DFT results

When CaSnC₂O₆ (space group P2₁2₁2) is calculated with r²SCAN, the theoretical energy gap is 4.86 eV.